{"compound": "Mg3N2", "space_group": "P6_3/mmc, hexagonal", "method": "DFT-r2SCAN", "unit cell volume [Å³]": 124.6, "number of formula units Z": 2}
{"compound": "CsLiCd3Te4", "space_group": "C222, orthorhombic", "method": "r2SCAN+rVV10", "cell volume V (36 atoms) [Å³]": 1228, "volume per atom [Å³]": 34.10}